Simulation summary

With r2SCAN, we obtain for Cu2In9O2N6 (I-4m2) a unit-cell volume (38 atoms) of 611.4 Å³.

Calculations on L10 FeNi (P4/mmm) with PBE+rVV10L yield a volume of the unit cell of 22.30 Å³ and a number of atoms in the cell of 2.

Calculations on CrMgMn$_{2}$Se$_{4}$ (I222) with PBE yield a volume of the conventional unit cell of 397.4 Å³ and a number of atoms in the cell of 16.

Calculations on Ge$_{2}$NiPd (Pmc2$_{1}$) with LDA yield a unit cell volume (8 atoms) of 112.7 Å³.